Computed values

trigonal ZrTaSnS₆ (space group P3m1, No. 156), P = 1 GPa by r²SCAN+D3(BJ) → density of states within about 0.2 eV of the Fermi energy 0.274 states/eV per atom